DFT results

PBE run on Ir finished: volume of the conventional unit cell = 58.06 Å³, number of atoms in the cell = 4
r2SCAN run on monoclinic WAs2 in C2/m, No. 12 finished: cell volume V = 204.1 Å³, number of atoms in the cell = 12, volume per atom = 17.01 Å³
PET-OMat-S (machine-learned potential) run on tetragonal NaCsSe in P4/nmm, No. 129 finished: volume of the unit cell (6 atoms) = 245.9 Å³
WC run on hexagonal LuLiO2 in P6_3/mmc, No. 194 finished: unit cell volume (Z = 2) = 113.9 Å³
AM05 run on hexagonal TaMoSi in P-62m, No. 189 finished: unit cell volume (Z = 3) = 134.8 Å³
r2SCAN run on La3MoO6 in P-1 finished: volume of the unit cell = 342.8 Å³, number of formula units Z = 2
r2SCAN run on monoclinic K2TlAcO4 in P2/m, No. 10 finished: volume of the conventional unit cell = 143.3 Å³, number of atoms in the cell = 8
PBEsol run on hexagonal Ca3InAsO3 in P6_3/mmc, No. 194 finished: unit cell volume = 354.2 Å³, number of formula units Z = 2
PBEsol+D3(BJ) run on Al4PAs2Sb in Pmm2 finished: cell volume (8 atoms) = 184.4 Å³
rVV10 run on monoclinic CdSnO3 in C2/m, No. 12 finished: conventional cell volume (Z = 4) = 283.1 Å³
HSE06 run on cubic BaSO4 finished: cell volume V (Z = 4) = 393.4 Å³, volume per atom = 16.39 Å³
PBEsol run on monoclinic HfGeSn4N8 in Pm, No. 6 finished: unit-cell volume = 220.7 Å³, number of formula units Z = 1
Hartree-Fock run on Ca2Ga2O5 in Ima2 finished: unit cell volume = 440.0 Å³, number of formula units Z = 4
r2SCAN run on monoclinic K2WO4 in C2/m, No. 12 finished: conventional cell volume (Z = 4) = 511.3 Å³
PBEsol run on orthorhombic YScO3 in Pmn2_1, No. 31 finished: cell volume V (20 atoms) = 228.6 Å³
r²SCAN+U run on rhombohedral Ba2NiSeO6 in R-3m, No. 166 finished: volume of the unit cell (hexagonal axes, Z = 6) = 787.8 Å³